Simulation summary

- MoNb6W (No. 38): r²SCAN absorption of a small sphere in water (400 to 700 nm) 12 μm²/μm³, absorption of a small sphere in water (700 to 1350 nm) 4.3 μm²/μm³
- IrPtScZn (No. 47), Ir-193 Mossbauer data: r²SCAN isomer shift against Ir metal (Ir) -0.02 mm/s
- CsH2NO3S (No. 62): r²SCAN nearest neighbours (N–H) 1.02 Å, nearest neighbours (S–O) 1.46 Å, nearest neighbours (Cs–O) 3.06 Å
- AgTe2O6 (P-31m): r²SCAN interband ε2 (0.5 eV) 0.00, interband ε2 (0.75 eV) 0.01, interband ε2 (1 eV) 0.51, interband ε2 (1.25 eV) 0.53, interband ε2 (1.5 eV) 0.19, interband ε2 (2 eV) 1.6
- AuGaSi (C2/m): r²SCAN field gradient Vzz (Ga) -7.21 ×10²¹ V/m², field gradient's asymmetry (Ga) 0.35, quadrupole coupling size (Ga) 29.8 MHz, highest NQR line (Ga) 15.2 MHz, field gradient Vzz (Si) -2.79 ×10²¹ V/m², field gradient's asymmetry (Si) 0.52
- AlAu4Ba2Ge3 (No. 115): r²SCAN colour CIELAB (L*) 76, colour CIELAB (a*) 0.00, colour CIELAB (b*) 1, colour CIELAB (C*) 1
- CoGe2 (No. 140): PBEsol+DMFT largest lasting moment of a d shell in the paramagnet 0.118 μB, largest instantaneous moment of a d shell 1.377 μB, mass enhancement of the quasiparticles 1.244
- Ag2MgSn (No. 123): r²SCAN mean Bader charge (Mg) 1.59 e, mean Bader charge (Ag) -0.73 e, mean Bader charge (Sn) -0.13 e
- AgHoS4Zr (No. 74): r2SCAN shifted to the HSE06 gap refractive index at long wavelengths 2.68, electronic permittivity 7.16, refractive index at 589 nm 2.99, birefringence at long wavelengths 0.058, birefringence at 589 nm 0.047, onset of direct absorption at 1 per μm 1.69 eV
- Na2U2VS6 (C2/m): r²SCAN net moment 0.64 μB/atom
- CaMgAuIn (Cmc21): r²SCAN volume 23.4 Å³/atom
- Cu2ZnSiTe3S (Cm), electrons: r2SCAN with spin–orbit coupling (remark: The undoped crystal's own electrons and holes change the coefficient by 10 μV/K or more up to 10¹⁸ per cm³ at 600 K and up to 10¹⁹ at 900 K, and the second set's often at heavier doping and lower temperature too. Those values hang on the gap, and on giving electrons and holes the same relaxation time. r2SCAN usually makes a gap too narrow. HSE06 gives these bands a gap of 1.02 eV) Seebeck coefficient at 900 K (doping 1e+18 per cm³) -187 μV/K, Seebeck coefficient at 900 K (doping 1e+19 per cm³) -299 μV/K, Seebeck coefficient at 900 K (doping 1e+20 per cm³) -164 μV/K
- AuIn4PdSr2 (No. 38): HSE06 density of states within about 0.2 eV of the Fermi level 0.340 states/eV per atom
- H6Li2MgZn (No. 146): HSE06 energy of formation -0.18 eV/atom
- 4H-CSi, calcium substitutional on carbon, 2b position, fractional coordinates 1/3, 2/3, 0.44: DD-RSH-CAM zero phonon line (electron capture at charge +3) 2.22 eV, mean phonon energy (electron capture at charge +3) 90 meV
- Cu2RhY4Zn (No. 166): r²SCAN field gradient Vzz (Zn) -1.36 ×10²¹ V/m², field gradient's asymmetry (Zn) 0.00, quadrupole coupling size (Zn) 4.01 MHz, highest NQR line (Zn) 1.20 MHz
- Au7Al5 (C2/m): r²SCAN shear modulus 24.0 GPa, Young's modulus 66.5 GPa, Poisson ratio 0.39, density 12.5 g/cm³, hydrostatic bulk modulus 91.6 GPa, universal anisotropy index 2.3
- Na3Tl2RuO6 (C2/m): r²SCAN field gradient Vzz (Tl) 16.4 ×10²¹ V/m², field gradient's asymmetry (Tl) 0.29, field gradient Vzz (Ru) 5.25 ×10²¹ V/m², field gradient's asymmetry (Ru) 0.06, quadrupole coupling size (Ru) 58.4 MHz, highest NQR line (Ru) 17.5 MHz
- Pd8ScTi2 (No. 12): r²SCAN electrons per atom (filled shells, Sc 3d) 1.7, band centre from the Fermi level (filled shells, Sc 3d) -2.59 eV, electrons per atom (filled shells, Ti 3d) 2.7, band centre from the Fermi level (filled shells, Ti 3d) -2.52 eV, electrons per atom (filled shells, Pd 4d) 9.3, band centre from the Fermi level (filled shells, Pd 4d) -3.21 eV
- Hg2MgTe4Zn (No. 25), -2% axial strain in the [001] direction: r²SCAN hole mass (harmonic mean over directions) 0.163 m_e, energy relative to the unstrained cell 1.047 meV/atom, uniaxial stress, positive in tension -0.500 GPa
- GeSi (No. 187), -0.75% equibiaxial strain in (10-10): GFN1-xTB (tight binding) (remark: doubtful: the gap is so narrow that the bands may be crossed or inverted) computed band gap 0.06 eV; vs experiment: Si0.5Ge0.5 (alloy, amorphous): optical gap = 1.45 eV (film, hydrogenated a-Si,Ge:H, about 50 at.% Ge, glow discharge, Tauc plot)
- K3LiPa2Se6 (No. 12): r2SCAN+rVV10 electron density of states mass 15 m_e, effective density of conduction states at 300 K 1.5e+21 per cm³, distance to the next conduction band of its spin 0.00 eV, hole density of states mass 30 m_e, effective density of valence states at 300 K 4.1e+21 per cm³, distance to the next valence band of its spin 1.89 eV
- columbite Nb2NiO6: r2SCAN+U mean electron mass 2.60 m_e
- YSc2HfS6 (R3): r²SCAN plasma frequency 1.50 eV, rms Fermi velocity 1.93 ×10⁵ m/s, resistivity times mean free path 46.9 ×10⁻¹⁶ Ω m², lowest plasma frequency 1.32 eV, highest plasma frequency 1.58 eV, resistivity times mean free path along best axis 40.4 ×10⁻¹⁶ Ω m²